When C8H12FNO4S (space group P-1, no. 2) is calculated with r2SCAN+rVV10 shifted to the HSE06 gap, the onset of direct absorption at 1 per μm is 4.72 eV, the theoretical onset above band gap is 0.13 eV, the onset of direct absorption at 10 per μm is 4.89 eV, the direct absorption at 589 nm is 0.00 per μm and the efficiency of an ideal solar cell 0.5 μm thick by direct absorption is 0.0 %.
When Na3Br2Cl (space group Immm) is calculated with r2SCAN+rVV10, the mean Bader charge (Na) is 0.87 e, the mean Bader charge (Br) is -0.87 e and the mean Bader charge (Cl) is -0.89 e.
When Ag2HfI2Cl4 (space group P-1) is calculated with G0W0 with spin-orbit coupling, the theoretical band gap is 3.89 eV.
We ran r²SCAN on La5YN6 (space group C2/m) and found that its shear modulus is 75.6 GPa, its Young's modulus is 191 GPa, its Poisson ratio is 0.26, its density is 6.68 g/cm³, its hydrostatic bulk modulus is 135 GPa and its universal anisotropy index is 0.01.